First-principles data

1. Tl2HgSnS4 in No. 121, (3 1 0) surface plane: r²SCAN+rVV10 (remark: perhaps lowered by a distortion) surface energy γ 0.38 J/m2
2. Bi2Sb2Se3Te3 in No. 10, ultrathin sheet, 1 monolayer: LDA cleaving energy 0.30 J/m2
3. HfNiPdSn in F-43m: r2SCAN shortest Hf–Ni bond length 2.78 Å, shortest Hf–Pd bond length 2.78 Å, shortest Ni–Sn bond length 2.78 Å
4. Ba3Al2PuO8 in No. 164: r²SCAN+U saturation magnetization 0.21 T
5. SmOF in Pnma, at 300 K: r2SCAN third-order anharmonic force in classically sampled thermal configurations as a percent of the harmonic force 14, 4ph percentage of the scattering rate of heat-carrying modes 23, percentage contribution of tunneling to thermal conductivity 17
6. Ti3N2 in No. 71, (1 3 0) surface plane: r2SCAN vacuum work function 3.23 eV
7. Y3MgSc3S8 in No. 166: r2SCAN absorption cross section per particle volume (C_abs/V) for a small sphere immersed in water, 400 to 700 nm 17 μm²/μm³, absorption cross section per particle volume (C_abs/V) for a small sphere immersed in water, 700 to 1350 nm 29 μm²/μm³
8. Rb3AlH6 in No. 225: WC CBM effective mass 0.36 mₑ